Simulation summary

formula, space group, case, functional, remark, result
Li4P2S6, P-3m1, electrons, r²SCAN+SOC, -, maximum S²σ/τ at 300 K 15 ×10¹⁰ W/(m K² s); maximum S²σ/τ at 600 K 38 ×10¹⁰ W/(m K² s); maximum S²σ/τ at 900 K 53 ×10¹⁰ W/(m K² s)
Rb2PbCr2O8, "R-3m, #166", positive charge carriers (holes), HSE06+SOC, "The holes are so heavy that they may hop rather than move in bands, which the calculation assumes", maximum S²σ/τ at 300 K 14 ×10¹⁰ W/(m K² s); maximum S²σ/τ at 600 K 16 ×10¹⁰ W/(m K² s); maximum S²σ/τ at 900 K 17 ×10¹⁰ W/(m K² s)
NaCaIrH6, "F-43m, #216", n-type carriers, r²SCAN+SOC, -, maximum S²σ/τ at 300 K 9.1 ×10¹⁰ W/(m K² s); maximum S²σ/τ at 600 K 25 ×10¹⁰ W/(m K² s); maximum S²σ/τ at 900 K 44 ×10¹⁰ W/(m K² s)
Rb6AlSb3, "P21/m, #11", positive charge carriers (holes), HSE06+SOC, -, maximum S²σ/τ at 300 K 4.1 ×10¹⁰ W/(m K² s); maximum S²σ/τ at 600 K 6.4 ×10¹⁰ W/(m K² s); maximum S²σ/τ at 900 K 6.8 ×10¹⁰ W/(m K² s)
Ba4BiAsO, "I4mm, #107", positive charge carriers (holes), r²SCAN+SOC, "The undoped crystal's own electrons and holes change the coefficient by 10 μV/K or more up to 10¹⁸ per cm³ at 600 K and up to 10¹⁹ at 900 K, and the second set's often at heavier doping and lower temperature too. Those values hang on the gap, and on giving electrons and holes the same relaxation time. r2SCAN usually makes a gap too narrow. HSE06 gives these bands a gap of 0.70 eV", maximum S²σ/τ at 300 K 3.0 ×10¹⁰ W/(m K² s); maximum S²σ/τ at 600 K 7.3 ×10¹⁰ W/(m K² s); maximum S²σ/τ at 900 K 11 ×10¹⁰ W/(m K² s)
Sr3Ga3Ge2TaO14, "P321, #150", n-type carriers, r²SCAN+SOC, -, maximum S²σ/τ at 300 K 2.8 ×10¹⁰ W/(m K² s); maximum S²σ/τ at 600 K 7.6 ×10¹⁰ W/(m K² s); maximum S²σ/τ at 900 K 13 ×10¹⁰ W/(m K² s)
TlH2PO4, P21/c, electrons, HSE06+SOC, -, maximum S²σ/τ at 300 K 8.9 ×10¹⁰ W/(m K² s); maximum S²σ/τ at 600 K 18 ×10¹⁰ W/(m K² s); maximum S²σ/τ at 900 K 27 ×10¹⁰ W/(m K² s)
PdGeO4, "C2/m, #12", positive charge carriers (holes), r²SCAN+SOC, -, maximum S²σ/τ at 300 K 16 ×10¹⁰ W/(m K² s); maximum S²σ/τ at 600 K 34 ×10¹⁰ W/(m K² s); maximum S²σ/τ at 900 K 46 ×10¹⁰ W/(m K² s)
BaCaAg2P2, "P-3m1, #164", n-type carriers, HSE06+SOC, -, peak thermoelectric power factor per relaxation time at 300 K for a thermopower magnitude of 100 μV/K or more 13 ×10¹⁰ W/(m K² s)
ZnMoTeO6, "P21212, #18", n-type carriers, r²SCAN+SOC, -, maximum S²σ/τ at 300 K 14 ×10¹⁰ W/(m K² s); maximum S²σ/τ at 600 K 34 ×10¹⁰ W/(m K² s); maximum S²σ/τ at 900 K 44 ×10¹⁰ W/(m K² s)
CsLiN2H4S2O6, "P-1, #2", n-type carriers, HSE06+SOC, -, maximum S²σ/τ at 300 K 3.0 ×10¹⁰ W/(m K² s); maximum S²σ/τ at 600 K 8.4 ×10¹⁰ W/(m K² s); maximum S²σ/τ at 900 K 15 ×10¹⁰ W/(m K² s)
Ca3Al2P4, "C2/c, #15", n-type carriers, r²SCAN+SOC, -, maximum S²σ/τ at 300 K 13 ×10¹⁰ W/(m K² s); maximum S²σ/τ at 600 K 29 ×10¹⁰ W/(m K² s); maximum S²σ/τ at 900 K 41 ×10¹⁰ W/(m K² s)
CdZnSe2, P3m1, holes, HSE06+SOC, -, maximum S²σ/τ at 300 K 5.2 ×10¹⁰ W/(m K² s); maximum S²σ/τ at 600 K 17 ×10¹⁰ W/(m K² s); maximum S²σ/τ at 900 K 31 ×10¹⁰ W/(m K² s)
Ba3AsN, "P63/mmc, #194", positive charge carriers (holes), HSE06+SOC, -, peak thermoelectric power factor per relaxation time at 300 K for a thermopower magnitude of 100 μV/K or more 2.5 ×10¹⁰ W/(m K² s); peak thermoelectric power factor per relaxation time at 600 K for a thermopower magnitude of 100 μV/K or more 11 ×10¹⁰ W/(m K² s)
Sc2O2Te, "I4/mmm, #139", n-type carriers, HSE06+SOC, -, maximum S²σ/τ at 300 K 10 ×10¹⁰ W/(m K² s); maximum S²σ/τ at 600 K 20 ×10¹⁰ W/(m K² s); maximum S²σ/τ at 900 K 30 ×10¹⁰ W/(m K² s)
barium peroxide, "Cmce, #64", n-type carriers, HSE06+SOC, -, maximum S²σ/τ at 300 K 7.4 ×10¹⁰ W/(m K² s); maximum S²σ/τ at 600 K 14 ×10¹⁰ W/(m K² s); maximum S²σ/τ at 900 K 17 ×10¹⁰ W/(m K² s)
CdAlSbS, R3m, holes, HSE06+SOC, -, maximum S²σ/τ at 300 K 3.8 ×10¹⁰ W/(m K² s); maximum S²σ/τ at 600 K 10 ×10¹⁰ W/(m K² s); maximum S²σ/τ at 900 K 20 ×10¹⁰ W/(m K² s)
TlNbOBr4, "C2, #5", n-type carriers, r²SCAN+SOC, "The undoped crystal's own electrons and holes change the coefficient by 10 μV/K or more up to 10¹⁸ per cm³ at 900 K, and the second set's often at heavier doping and lower temperature too. Those values hang on the gap, and on giving electrons and holes the same relaxation time. r2SCAN usually makes a gap too narrow. HSE06 gives these bands a gap of 1.71 eV", maximum S²σ/τ at 300 K 9.9 ×10¹⁰ W/(m K² s); maximum S²σ/τ at 600 K 16 ×10¹⁰ W/(m K² s); maximum S²σ/τ at 900 K 20 ×10¹⁰ W/(m K² s)
RbAlAs2O7, P-1, holes, r²SCAN+SOC, "The holes are so heavy that they may hop rather than move in bands, which the calculation assumes", maximum S²σ/τ at 300 K 7.4 ×10¹⁰ W/(m K² s); maximum S²σ/τ at 600 K 8.6 ×10¹⁰ W/(m K² s); maximum S²σ/τ at 900 K 8.7 ×10¹⁰ W/(m K² s)
ZnSb2, "P21/c, #14", n-type carriers, r²SCAN+SOC, "The undoped crystal's own electrons and holes change the coefficient by 10 μV/K or more up to 10¹⁸ per cm³ at 600 K and up to 10¹⁹ at 900 K, and the second set's often at heavier doping and lower temperature too. Those values hang on the gap, and on giving electrons and holes the same relaxation time. r2SCAN usually makes a gap too narrow. HSE06 gives these bands a gap of 0.80 eV", maximum S²σ/τ at 300 K 10 ×10¹⁰ W/(m K² s); maximum S²σ/τ at 600 K 27 ×10¹⁰ W/(m K² s); maximum S²σ/τ at 900 K 40 ×10¹⁰ W/(m K² s)
LaYCu2O2Se2, P4mm, electrons, HSE06+SOC, -, peak thermoelectric power factor per relaxation time at 600 K for a thermopower magnitude of 100 μV/K or more 7.9 ×10¹⁰ W/(m K² s)
Sr3Ca3As4P2, "P-62m, #189", n-type carriers, r²SCAN+SOC, "The undoped crystal's own electrons and holes change the coefficient by 10 μV/K or more up to 10¹⁸ per cm³ at 600 K and up to 10¹⁹ at 900 K, and the second set's often at heavier doping and lower temperature too. Those values hang on the gap, and on giving electrons and holes the same relaxation time. r2SCAN usually makes a gap too narrow. HSE06 gives these bands a gap of 0.65 eV", peak thermoelectric power factor per relaxation time at 300 K for a thermopower magnitude of 100 μV/K or more 9.7 ×10¹⁰ W/(m K² s); peak thermoelectric power factor per relaxation time at 600 K for a thermopower magnitude of 100 μV/K or more 46 ×10¹⁰ W/(m K² s)
ZnBe3Se4, "P-43m, #215", positive charge carriers (holes), r²SCAN+SOC, -, maximum S²σ/τ at 300 K 7.7 ×10¹⁰ W/(m K² s); maximum S²σ/τ at 600 K 28 ×10¹⁰ W/(m K² s); maximum S²σ/τ at 900 K 58 ×10¹⁰ W/(m K² s)
CuAu-ordered GaAlAs2, -, n-type carriers, HSE06+SOC, -, maximum S²σ/τ at 300 K 12 ×10¹⁰ W/(m K² s); maximum S²σ/τ at 600 K 44 ×10¹⁰ W/(m K² s); maximum S²σ/τ at 900 K 90 ×10¹⁰ W/(m K² s)
molybdenum trioxide, "Pc, #7", n-type carriers, r²SCAN+SOC, -, maximum S²σ/τ at 300 K 20 ×10¹⁰ W/(m K² s); maximum S²σ/τ at 600 K 41 ×10¹⁰ W/(m K² s); maximum S²σ/τ at 900 K 50 ×10¹⁰ W/(m K² s)
Mg2Ga2Se5, "P-3m1, #164", positive charge carriers (holes), r²SCAN+SOC, "The undoped crystal's own electrons and holes change the coefficient by 10 μV/K or more up to 10¹⁸ per cm³ at 900 K, and the second set's often at heavier doping and lower temperature too. Those values hang on the gap, and on giving electrons and holes the same relaxation time. r2SCAN usually makes a gap too narrow. HSE06 gives these bands a gap of 1.24 eV", maximum S²σ/τ at 300 K 5.8 ×10¹⁰ W/(m K² s); maximum S²σ/τ at 600 K 17 ×10¹⁰ W/(m K² s); maximum S²σ/τ at 900 K 30 ×10¹⁰ W/(m K² s)
In2Se5, "Cc, #9", positive charge carriers (holes), r²SCAN+SOC, -, maximum S²σ/τ at 300 K 7.4 ×10¹⁰ W/(m K² s); maximum S²σ/τ at 600 K 14 ×10¹⁰ W/(m K² s); maximum S²σ/τ at 900 K 18 ×10¹⁰ W/(m K² s)
AuSeO3, "P-1, #2", positive charge carriers (holes), HSE06+SOC, -, maximum S²σ/τ at 300 K 8.5 ×10¹⁰ W/(m K² s); maximum S²σ/τ at 600 K 14 ×10¹⁰ W/(m K² s); maximum S²σ/τ at 900 K 15 ×10¹⁰ W/(m K² s)
BaCaZnSb2, "Cmc21, #36", n-type carriers, r²SCAN+SOC, "The undoped crystal's own electrons and holes change the coefficient by 10 μV/K or more up to 10¹⁸ per cm³ at 300 K, up to 10¹⁹ at 600 K and up to 10¹⁹ at 900 K, and the second set's often at heavier doping and lower temperature too. Those values hang on the gap, and on giving electrons and holes the same relaxation time. r2SCAN usually makes a gap too narrow. HSE06 gives these bands a gap of 0.36 eV", peak thermoelectric power factor per relaxation time at 900 K for a thermopower magnitude of 100 μV/K or more 18 ×10¹⁰ W/(m K² s)
PbTeO3, P41, holes, HSE06+SOC, -, maximum S²σ/τ at 300 K 16 ×10¹⁰ W/(m K² s); maximum S²σ/τ at 600 K 26 ×10¹⁰ W/(m K² s); maximum S²σ/τ at 900 K 29 ×10¹⁰ W/(m K² s)
RbZnBe3F9, "P-6c2, #188", positive charge carriers (holes), HSE06+SOC, "The holes are so heavy that they may hop rather than move in bands, which the calculation assumes", maximum S²σ/τ at 300 K 8.3 ×10¹⁰ W/(m K² s)
Al2MoO6, "P42/mnm, #136", positive charge carriers (holes), r²SCAN+SOC, "The undoped crystal's own electrons and holes change the coefficient by 10 μV/K or more up to 10¹⁸ per cm³ at 900 K, and the second set's often at heavier doping and lower temperature too. Those values hang on the gap, and on giving electrons and holes the same relaxation time. r2SCAN usually makes a gap too narrow. HSE06 gives these bands a gap of 2.21 eV", maximum S²σ/τ at 300 K 5.6 ×10¹⁰ W/(m K² s); maximum S²σ/τ at 600 K 15 ×10¹⁰ W/(m K² s); maximum S²σ/τ at 900 K 25 ×10¹⁰ W/(m K² s)